Computed values

LaAg2Al2 (No. 139), (110)-plane biaxial strain: +1.5%, cell clamped out of plane by PET-MAD-S 1.6 (machine-learned potential) (remark: doubtful: it relaxed to a cell whose proportions differ from the given one's by over 8%) -> energy relative to the unstrained cell 4.860 meV/atom, mean in-plane stress, positive in tension 2.397 GPa